According to r2SCAN+U shifted to the HSE06 gap, triclinic Mn3(PO4)2 (P-1, No. 2) has a refractive index at long wavelengths of 1.70, an electronic permittivity of 2.89, a refractive index at 589 nm of 1.72, a birefringence at long wavelengths of 0.034, a birefringence at 589 nm of 0.036 and a Abbe number of 57.
At the r2SCAN+rVV10 level, triclinic Tb6RhBr10 (P-1, No. 2) (remark: 4f levels left out) shows an energy above hull of 0.0 meV/atom, a density of 5.88 g/cm³ and a net moment without 4f moments of 1 μB per formula unit.
At the r2SCAN level, Heusler Mn2VAl (remark: doubtful) shows a density of states within about 0.2 eV of the Fermi level of 0.390 states/eV per atom, a mean Fermi velocity of 4.494 10⁵ m/s, a spin polarisation near the Fermi level of 20.62 % and a largest spin moment on one atom of 3.232 μB. Experimentally, Mn2VAl (Fm-3m) has an ordered moment of 1.5 μB (L21, for Mn, 298 K, neutron powder diffraction).
According to r2SCAN+U+rVV10, monoclinic FeRu2(CO)6Cl6·2H2O (P2_1/c, No. 14) has a mean spins with what they induce (Fe) of 4 μB.